compound; symmetry; functional; remark; result
rhombohedral MgZnO2; #166; MACE-MPA-0+D3(BJ) (machine-learned potential); -; "unit cell volume (hexagonal axes, 12 atoms) 115.5 Å³; volume per atom 9.627 Å³"
rhombohedral FeCo3S8; #148; PBEsol; -; "conventional cell volume (hexagonal axes) 467.0 Å³; number of formula units Z 3"
tetragonal Ag4Ga; #87; r2SCAN; -; "volume of the unit cell (Z = 2) 170.2 Å³; volume per atom 17.02 Å³"
tetragonal YbRu2Si2; #139; r2SCAN-L; -; "unit cell volume 166.1 Å³; number of atoms in the cell 10"
tetragonal Ca2HgZnS4; #121; r2SCAN; -; "cell volume V 423.8 Å³; number of atoms in the cell 16"
orthorhombic NdCoGa; #62; PBE; -; "unit cell volume 228.1 Å³; number of atoms in the cell 12; volume per atom 19.01 Å³"
half-Heusler DyPtBi; -; PBE; not the ground state; "unit cell volume 311.5 Å³; number of formula units Z 4; volume per atom 25.96 Å³"
orthorhombic AgSbF4; #65; PET-MAD-S 1.6 (machine-learned potential); -; unit cell volume (12 atoms) 209.5 Å³
rhombohedral CaSnSe2; #166; PBEsol; -; cell volume (hexagonal axes, 12 atoms) 315.2 Å³
hexagonal ScAgGe; #189; LDA; -; unit-cell volume (9 atoms) 155.7 Å³
tetragonal SnGe2Se3; #123; PBEsol; -; "volume of the unit cell 278.6 Å³; number of formula units Z 2"
rhombohedral Hg2Be3Se5; #160; SevenNet-0 (machine-learned potential); -; cell volume V (hexagonal axes, Z = 3) 668.4 Å³
orthorhombic Hf2Si3Bi2; #63; r2SCAN+rVV10; -; unit-cell volume (Z = 20) 2877 Å³
monoclinic NaScZn4P4; #10; LDA; -; "unit cell volume 168.1 Å³; number of formula units Z 1"
orthorhombic TiNbSi2; #71; PBE; -; "cell volume V 122.3 Å³; number of atoms in the cell 8"
tetragonal Mg2PtSn; #123; r2SCAN; -; "conventional cell volume (Z = 1) 76.91 Å³; volume per atom 19.23 Å³"
tetragonal In2SeS; #123; r2SCAN; -; "cell volume V 95.20 Å³; number of formula units Z 1"
orthorhombic TaNb2P3; #65; PBEsol; -; cell volume (24 atoms) 381.0 Å³
tetragonal Zr3CN2; #139; rev-vdW-DF2; -; "volume of the unit cell 147.8 Å³; number of atoms in the cell 12"
ZrSiC2; P63mc; PET-OMat-S (machine-learned potential); -; "conventional cell volume 108.5 Å³; number of formula units Z 2"
cubic LiZrRuBi; #216; PET-OMAD-S (machine-learned potential); -; unit cell volume (Z = 4) 275.5 Å³
monoclinic ZrTiSb2O; #12; LDA; -; "unit cell volume (Z = 4) 402.8 Å³; volume per atom 20.14 Å³"
tetragonal ScPb2TaO6; #87; r2SCAN; -; unit cell volume (20 atoms) 266.9 Å³
monoclinic W2NbMoGe2Si6; #6; PBEsol; -; "cell volume V (Z = 1) 167.9 Å³; volume per atom 13.99 Å³"